| Crystal | Symmetry | Case | Theory | Result |
|---|---|---|---|---|
| Ba2Rh2In | C2/c | - | r²SCAN | DOS at E_F 0.49 per eV per atom |
| BaBS3 | No. 14 | - | r²SCAN | computed band gap 2.77 eV |
| PbSe3 | No. 11 | - | r²SCAN and r²SCAN+rVV10 | maximum polar-mode LO frequency ω_LO 351 cm-1 |
| Pt5InGe | No. 123 | point defect Ir_Pt (12-fold site), substitution level 1/20 | HSE06 | energy of substitution 1.42 eV |